First-principles data

NaBC<sub>2</sub>O<sub>6</sub> (C222<sub>1</sub>, #20) by r2SCAN => unit cell volume 464.8 Å³, number of atoms in the cell 40, volume per atom 11.62 Å³
Ca<sub>7</sub>Cu<sub>17</sub>O<sub>24</sub> (Pm, #6) by r2SCAN => unit cell volume 572.2 Å³, number of formula units Z 1
ZrAuGa (F-43m, #216) by r2SCAN => unit cell volume 245.9 Å³, number of atoms in the cell 12
CuMnSbO<sub>4</sub> (Pnma, #62) by PBE+U => unit cell volume (Z = 4) 385.8 Å³
LiCuGa2S4 (C2) by PET-OMat-S (machine-learned potential) => unit cell volume (16 atoms) 314.0 Å³
KTiMnH<sub>7</sub> (C2/m, #12) by PBE => unit cell volume (Z = 4) 364.8 Å³
Ti2Ir (I4/mmm) by HSE06 => unit cell volume 90.57 Å³, number of atoms in the cell 6
ordered In<sub>0.5</sub>Ga<sub>0.5</sub>S (Pmn2<sub>1</sub>, #31) by PBEsol => unit cell volume (8 atoms) 169.4 Å³
YbBi<sub>2</sub>O<sub>4</sub>Cl (P4/mmm, #123) by MACE-MPA-0 (machine-learned potential) => unit cell volume (8 atoms) 141.7 Å³
Ta<sub>3</sub>P (I-4, #82) by r2SCAN => unit cell volume (32 atoms) 519.4 Å³
2H-SrNiO<sub>3</sub> by PBEsol => unit cell volume (Z = 2) 116.8 Å³
Ba<sub>2</sub>ZnTeO<sub>6</sub> (C2/m, #12) by r2SCAN => unit cell volume (40 atoms) 564.8 Å³
CdIn4As4Se (R3m) by r²SCAN+rVV10 => unit cell volume (hexagonal axes, Z = 3) 846.0 Å³
CaAgAs (P63/mmc) by PET-MAD-S 1.6 (machine-learned potential) => unit cell volume (6 atoms) 134.4 Å³, volume per atom 22.40 Å³
CrNiSi<sub>2</sub> (P2<sub>1</sub>, #4) by r2SCAN => unit cell volume (Z = 4) 185.9 Å³
TlGaSeTe (R3m) by PET-OMat-S+D3(BJ) (machine-learned potential) => unit cell volume (hexagonal axes, Z = 3) 354.7 Å³